- orthorhombic BaHgSnS<sub>4</sub> (space group Pnn2, #34): r2SCAN+rVV10 Sn 5p electron count per atom (filled states) 2.0, S 3p electron count per atom (filled states) 4.9, normalized first moment of the occupied S 3p projected density of states about the VBM -1.83 eV
- Na2Ni(SO4)2·4H2O (space group P21/c): r2SCAN+U Ni 3d electron count per atom (filled states) 8.2, normalized first moment of the occupied Ni 3d projected density of states about the VBM -2.00 eV, H 1s electron count per atom (filled states) 0.4, normalized first moment of the occupied H 1s projected density of states about the VBM -7.13 eV, S 3p electron count per atom (filled states) 1.2, normalized first moment of the occupied S 3p projected density of states about the VBM -5.94 eV
- hexagonal Ga<sub>2</sub>(SeO<sub>3</sub>)<sub>3</sub> (space group P6<sub>3</sub>/m, #176): r²SCAN O 2p electron count per atom (filled states) 4.8, normalized first moment of the occupied O 2p projected density of states about the VBM -2.45 eV
- AuGaS2 (space group R-3m): r²SCAN Au 5d electron count per atom (filled states) 9.6, normalized first moment of the occupied Au 5d projected density of states about the VBM -2.92 eV, Ga 4s electron count per atom (filled states) 1.0, normalized first moment of the occupied Ga 4s projected density of states about the VBM -7.32 eV, Ga 4p electron count per atom (filled states) 1.7, S 3p electron count per atom (filled states) 4.6
- tetragonal YCu<sub>9</sub>Ga<sub>2</sub> (space group I4<sub>1</sub>/amd, #141): r²SCAN Y 4d electron count per atom (filled states) 2.1, normalized first moment of the occupied Y 4d projected density of states about E<sub>F</sub> -2.58 eV, Cu 3d electron count per atom (filled states) 9.7, normalized first moment of the occupied Cu 3d projected density of states about E<sub>F</sub> -3.25 eV, Ga 4s electron count per atom (filled states) 1.4, normalized first moment of the occupied Ga 4s projected density of states about E<sub>F</sub> -7.20 eV
- rhombohedral Ac<sub>2</sub>IrTe (space group R-3m, #166): r2SCAN+rVV10 Ac 6d electron count per atom (filled states) 2.0, Ac 5f electron count per atom (filled states) 0.4, normalized first moment of the occupied Ac 5f projected density of states about E<sub>F</sub> -2.34 eV, Ir 5d electron count per atom (filled states) 8.1, normalized first moment of the occupied Ir 5d projected density of states about E<sub>F</sub> -2.20 eV, Te 5s electron count per atom (filled states) 1.6
- monoclinic Mg<sub>8</sub>In<sub>2</sub>Ga (space group C2/m, #12): r²SCAN In 5s electron count per atom (filled states) 1.6, normalized first moment of the occupied In 5s projected density of states about E<sub>F</sub> -5.55 eV, In 5p electron count per atom (filled states) 3.3, normalized first moment of the occupied In 5p projected density of states about E<sub>F</sub> -2.79 eV, Ga 4s electron count per atom (filled states) 1.7, normalized first moment of the occupied Ga 4s projected density of states about E<sub>F</sub> -6.10 eV
- monoclinic Sr<sub>2</sub>AgAl<sub>3</sub> (space group Cm, #8): r²SCAN Ag 4d electron count per atom (filled states) 9.8, normalized first moment of the occupied Ag 4d projected density of states about E<sub>F</sub> -5.03 eV, Al 3p electron count per atom (filled states) 2.7, normalized first moment of the occupied Al 3p projected density of states about E<sub>F</sub> -2.08 eV